{"compound": "monoclinic AsNaRh", "space_group": "No. 14", "method": "PBEsol", "unit cell volume (12 atoms) [Å³]": 221.5, "volume per atom [Å³]": 18.46}
{"compound": "SrCaCu2As2", "space_group": "P-3m1", "method": "rMS-RPBEl", "unit cell volume [Å³]": 130.3, "number of atoms in the cell": 6, "volume per atom [Å³]": 21.72}
{"compound": "cubic GeIr2Ru", "space_group": "No. 225", "method": "r²SCAN", "remark": "doubtful", "unit-cell volume [Å³]": 234.3, "number of formula units Z": 4, "volume per atom [Å³]": 14.64}
{"compound": "tetragonal InPdTi4", "space_group": "No. 123", "method": "r²SCAN", "volume of the unit cell (6 atoms) [Å³]": 103.3, "volume per atom [Å³]": 17.22}
{"compound": "monoclinic niobium ditelluride", "space_group": "No. 12", "method": "r2SCAN+rVV10", "unit cell volume [Å³]": 479.5, "number of atoms in the cell": 18}
{"compound": "TiSe2", "space_group": "P63/mmc", "method": "r2SCAN+D3(BJ)", "cell volume [Å³]": 132.8, "number of atoms in the cell": 6, "volume per atom [Å³]": 22.14}
{"compound": "Sc6S2Se2Te5", "space_group": "C2/m", "method": "rev-vdW-DF2", "cell volume (30 atoms) [Å³]": 805.2}
{"compound": "monoclinic BaO3SSr5Te2", "space_group": "No. 8", "method": "HSE06", "unit-cell volume (24 atoms) [Å³]": 629.3}
{"compound": "tetragonal BNdNi", "space_group": "No. 129", "method": "r2SCAN+rVV10", "unit cell volume [Å³]": 102.4, "number of formula units Z": 2}
{"compound": "Sr(ClO2)2", "space_group": "C2", "method": "r²SCAN", "volume of the conventional unit cell (14 atoms) [Å³]": 228.2, "volume per atom [Å³]": 16.30}
{"compound": "TaSTe", "space_group": "R3m", "method": "PBE+D3(BJ)", "cell volume (hexagonal axes, 9 atoms) [Å³]": 197.4, "volume per atom [Å³]": 21.94}
{"compound": "monoclinic CaCu3O13P3", "space_group": "No. 11", "method": "r²SCAN", "cell volume (40 atoms) [Å³]": 451.6, "volume per atom [Å³]": 11.29}